Computed values

1. Zn2Te3O8 (C2/c), holes: r2SCAN with spin–orbit coupling (remark: The holes are so heavy that they may hop rather than move in bands, which the calculation assumes) maximum power factor divided by relaxation time at room temperature 14 ×10¹⁰ W/(m K² s), maximum power factor divided by relaxation time at 600 K 17 ×10¹⁰ W/(m K² s), maximum power factor divided by relaxation time at 900 K 18 ×10¹⁰ W/(m K² s)
2. intermetallic IrPtAl2 (No. 123): r²SCAN size of the spin moment per iridium atom with spin-orbit interaction included 0.22 μ_B
3. iron tantalum germanide Fe2TaGe (No. 225): r²SCAN largest magnetic moment from the spin density integrated over an atomic sphere 1.60 μ_B
4. Fr2FeTe2 (Ibam): r2SCAN with spin–orbit coupling MAE density 0.38 MJ/m³, anisotropy energy E_ani 0.51 meV per magnetic atom
5. intermetallic SrCaAg3 (No. 63): r²SCAN worst-axis ρ0λ 24.1 ×10⁻¹⁶ Ω m²
6. Nb3Sn(110)/Ca2Al2O5(010) stack: r2SCAN+rVV10 (remark: this method failed a lab check: work of separation) W_sep 2.37 J/m2
7. Y2TaS5 (P21/m): r2SCAN+rVV10 density 5.26 g/cc, energy relative to competing phases 79 meV per atom, cohesive energy 5.94 eV atom⁻¹, DOS(EF) 0.09 per eV per atom
8. Y4N2Te2Se (No. 12): r²SCAN (remark: elastically unstable) elastic stiffness constant C11 86.7 GPa, elastic stiffness constant C12 29.5 GPa, elastic stiffness constant C13 23.4 GPa, elastic stiffness constant C22 131 GPa, elastic stiffness constant C23 29.7 GPa, elastic stiffness constant C33 106 GPa